Simulation summary

With r²SCAN, we obtain for Pd$_{13}$As$_{2}$ (P$\bar{1}$, triclinic) a magnetic moment per formula unit of 0.00 μB.

With r²SCAN, we obtain for boron nitride (F$\bar{4}$3m, cubic) a magnetic moment per formula unit of 0.00 μB.

Calculations on HfBeB (Pmmm, orthorhombic) with r2SCAN+rVV10 yield a magnetic moment per formula unit of 0.00 μB.

With r²SCAN, we obtain for ThZr$_{2}$Co$_{9}$ (R$\bar{3}$m, rhombohedral) a magnetic moment per formula unit of 10.31 μB.

With HSE, we obtain for molysite (iron trichloride) (remark: not the ground state) a magnetic moment per formula unit of 5.0 μB.

Calculations on LuPt$_{2}$Sn (P6$_{3}$/mmc, hexagonal) with r²SCAN yield a magnetic moment per formula unit of 0.00 μB.

With GGA-PBE, we obtain for BiCuO$_{2}$ (P2$_{1}$/m, monoclinic) a magnetic moment per formula unit of 0.00 μB.

Calculations on HfFeP (P$\bar{6}$2m, hexagonal) with r²SCAN yield a magnetic moment per formula unit of 0.00 μB.

With SCAN, we obtain for dysprosium orthoaluminate perovskite (remark: 4f moments left out) a magnetic moment per formula unit of 0.00 μB.

Calculations on trirutile cobalt(II) tantalate with r2SCAN+U (remark: in its own antiferromagnetic order) yield a magnetic moment per formula unit of 0.00 μB.

Calculations on LuCuTe2 (R-3m) with r2SCAN+rVV10 yield a magnetic moment per formula unit of 0.00 μB.

Calculations on Zn(OH)$_{2}$·H$_{2}$O (P2$_{1}$, monoclinic) with r2SCAN+rVV10 yield a magnetic moment per formula unit of 0.00 μB.